Computed values

With HSE, we obtain for the point defect Fe_{i} in tungstenite (WS2) (P63/mmc, no. 194) an emission FWHM at 300 K for hole capture in charge state 0 of 0.24 eV.
With r2SCAN with HSE06 band edges, we obtain for the point defect Be_{B} in B3 Ho1 Li6 O9 (P21/c, no. 14) (Wyckoff position 4e at (0.41, 0.64, 0.34)) a spectral width of the emission at T = 300 K (e⁻ capture, initial q = 0) of 0.85 eV.
With r2SCAN with HSE06 band edges, we obtain for the point defect Vac_{O} in Al1 O4 V1 (C2/m, no. 12) (site multiplicity 4, Wyckoff letter i, coordinates 0.14, 0, 0.01) (remark: further charges may be stable) an emission FWHM at 300 K for hole capture in charge state +1 of 0.64 eV.
Calculations on the point defect Be_{B} in aragonite-type PrBO3 with r2SCAN with HSE06 band edges yield a spectral width of the emission at T = 300 K (e⁻ capture, initial q = 0) of 0.79 eV.
With r2SCAN+rVV10 with HSE06 band edges, we obtain for the point defect O_{i} in Bi2 O4 Sr1 (C2/m, no. 12) an emission FWHM at 300 K for hole capture in charge state -1 of 0.57 eV.
With r2SCAN with HSE06 band edges, we obtain for the point defect Zn_{Y} in cubic Y2O3 (Wyckoff position 24d at (0.28, 0, 0.25)) a spectral width of the emission at T = 300 K (e⁻ capture, initial q = 0) of 0.62 eV.
Calculations on Zr on Nd's site in Na5Nd4Si4O16F (I-4) with r2SCAN with HSE06 band edges (remark: further charges may be stable) yield an emission FWHM at 300 K for hole capture in charge state 0 of 0.74 eV.
Calculations on the point defect Sb_{Sn} in Ag2 Se2 Sn1 Te1 (Cmc21, no. 36) with r2SCAN+rVV10 with HSE06 band edges yield a spectral width of the emission at T = 300 K (e⁻ capture, initial q = +1) of 0.23 eV.
Calculations on the point defect V_{O} in ZnAl2O4 spinel (Fd-3m, no. 227) with r2SCAN with HSE06 band edges (remark: further charges may be stable) yield a spectral width of the emission at T = 300 K (e⁻ capture, initial q = +2) of 0.75 eV.
Calculations on O vacancy in BaTa2O6 (P-31m) with r2SCAN with HSE06 band edges yield an emission FWHM at 300 K for hole capture in charge state +1 of 0.78 eV.
Calculations on the point defect P_{Si} in Ge1 S4 Si1 (I-4, no. 82) with r2SCAN with HSE06 band edges (remark: further charges may be stable) yield an emission FWHM at 300 K for hole capture in charge state -1 of 0.48 eV.
With r2SCAN with HSE06 band edges, we obtain for the point defect Mo_{Mg} in double perovskite Ba2MgMoO6 (remark: further charges may be stable) an emission FWHM at 300 K for hole capture in charge state +3 of 0.69 eV.